Compound, Symmetry, Case, Theory, Remark, Work function φ [eV]
A15 Mo3Ga, Pm-3n, (310) facet, r2SCAN, -, 4.4
Tm2MgGe2, P4/mbm, "(110) facet, top layer Tm, then Ge", r2SCAN, -, 2.9
Nb2RhAl3, P63/mmc, "(0001) facet, top layer Nb, then Rh", r2SCAN, -, 3.9
Sb2Te3, -, "lead-on-antimony substitution in a sheet, with 5.56% lead", PBEsol, -, 5.0
tetragonal La4Ni3O10, -, "(103) facet, top layer O, then NiO", r2SCAN, -, 4.8
Sm4InS2, Cmcm, (130) facet, r2SCAN+rVV10, -, 3.2
Ta2RuSi2, C2/m, "(100) facet, thickness t = 8.6 Å", LDA, -, 4.6
ZrCoNi, Imma, (110) facet, r2SCAN, -, 3.8
Ti3Zn2O, -, "(001)-oriented slab, with a thickness of about 8 Å, orientation given in the ordered crystal's own axes", PBEsol, -, 3.7
MnFeAs, F-43m, "(110) facet, thickness t = 5.7 Å", r2SCAN, doubtful, 4.0
CaCu5-type YCu5, P6/mmm, "(0001) facet, top layer YCu2, then 3 Cu", r2SCAN, -, 4.1
ThCr2Si2-type LaPd2As2, -, "(001) facet, top layer half a plane of La, then As", r2SCAN, -, 2.5
Sc3SbTe2, R-3m, (01-15) facet, PBEsol, -, 3.1
HfTa3Si2, Fmm2, (110) facet, r2SCAN, -, 3.9
InTeS2, R-3m, "(11-20) surface, 5.7 Å film", HSE06, -, 4.5
GdAg2In, Fm-3m, "(110) facet, top layer GdAg2In, then GdAg2In", r2SCAN, -, 3.8
Mg2Y, I41/amd, "(001) surface, 6.9 Å film", r2SCAN, -, 2.9
VRh2Zn, Pmmm, "(001) facet, top layer half a plane of Zn, then Rh", r2SCAN, -, 4.2
Ti4Ga5Sn, P4/m, "(110) facet, thickness t = 17.9 Å", LDA, -, 3.8
BaCa2Mg9, R-3m, "(10-11) facet, top layer Mg, then 2 Mg, Mg and 2 Mg", r2SCAN, -, 3.6
Y2Pt8B, Amm2, (160) facet, r2SCAN, -, 4.4
IrIn2O6, P42/mnm, "(001) surface, 14.7 Å film", PBEsol, doubtful, 5.1
filled skutterudite TbFe4P12, -, "(211) facet, top layer P, then FeP2 (out of Fe2P2) and P", r2SCAN, -, 4.8
calcium ferrite-type NaTi2O4, -, (001) facet, r2SCAN, -, 3.0
PdNi, C2/m, "(001) surface, 8.6 Å film", WC, -, 4.9
VRh2Ga, I4/mmm, "(100) surface, 7.8 Å film", LDA, -, 4.7
Zr6CO2, -, "(10-10) film, about 15 Å thick (on the ordered crystal's own axes)", PBEsol, -, 3.1
In2S, P-3m1, (01-11) facet, r2SCAN, -, 3.6
Ge2SbS3, P21/m, "(100) facet, top layer S, then Ge", r2SCAN+rVV10, -, 4.8
SrCuNiP2, I-4m2, "(100) surface, 12.0 Å film", PBEsol, -, 3.5
Heusler Rh2MnGe, Fm-3m, (331) facet, r2SCAN, -, 4.4
W3B2, Cmmm, (041) facet, r2SCAN, -, 4.9